First-principles data

With r²SCAN, we obtain for Sr2Ca3Ge4 (P21/c) an average Bader volume per Sr atom of 21.7 Å^3, an average Bader volume per Ca atom of 15.5 Å^3 and an average Bader volume per Ge atom of 40.1 Å^3.

With AFQMC on the volume (with the RPA's size correction), we obtain for orthorhombic zinc silicon nitride a B_0 (AFQMC) of 214 GPa, a V_AFQMC of 10.35 Å³/atom and an AFQMC volume correction of 0.7 %.

Calculations on Ti2PdAuAl2 (P-6m2) with r²SCAN yield a CIELAB lightness L* of 78, an a* coordinate in CIELAB color space of 0.00, a CIE b* of 10 and a C*_ab of 10.

With r²SCAN, we obtain for the (100) surface of YSc3O (P21/c) (ending in Y over Sc) a work function φ of 2.9 eV.